With r2SCAN, we obtain for NiOsSi [No. 62] a conventional cell volume (12 atoms) of 143.4 Å³. Calculations on Sr2CaAl2N4 [No. 15] with r2SCAN yield a conventional cell volume (36 atoms) of 520.6 Å³. Calculations on HfSiGe2 [No. 38] with PET-OMat-S (machine-learned potential) yield a conventional cell volume of 350.5 Å³ and a number of formula units Z of 4. Calculations on CsCl-type LiMg with r2SCAN yield a conventional cell volume of 40.63 Å³ and a number of atoms in the cell of 2. Calculations on WMoO6 [No. 99] with PET-OMAD-S (machine-learned potential) yield a conventional cell volume (8 atoms) of 111.5 Å³. With OFR2, we obtain for Sc4TeSe5 [No. 5] a conventional cell volume (20 atoms) of 493.7 Å³. Calculations on IrAlSi [No. 216] with PBEsol yield a conventional cell volume of 189.5 Å³ and a number of atoms in the cell of 12. Calculations on Hf2SnSiO8 [No. 119] with MACE-MPA-0 (machine-learned potential) yield a conventional cell volume (24 atoms) of 294.6 Å³. Calculations on C15 CaAl2 [No. 227] with HSEsol yield a conventional cell volume of 504.7 Å³ and a number of atoms in the cell of 24. With MACE-MPA-0 (machine-learned potential), we obtain for Au4Cu2Pd3In3 [No. 156] a conventional cell volume of 241.8 Å³ and a number of atoms in the cell of 12. With r2SCAN, we obtain for ScHfZr2N4 [No. 10] a conventional cell volume (Z = 1) of 94.00 Å³. With PBEsol, we obtain for Na2HgSiS2Se2 [No. 5] a conventional cell volume of 371.3 Å³, a number of formula units Z of 2 and a volume per atom of 23.21 Å³.